Calculated properties

Within r²SCAN, Ag3 Au1 Pd12 in P4/mmm is found to have a formation energy from the elements of 0.0 eV/atom.
Ir3 Rh1 in P4/mmm was studied in RPA@r2SCAN, where its formation energy from the elements equals 0.0 eV/atom.